* Mg4TaAg5 in P4/mmm: r2SCAN+SOC average DOS within approximately ±0.2 eV of the Fermi level 0.393 states/eV per atom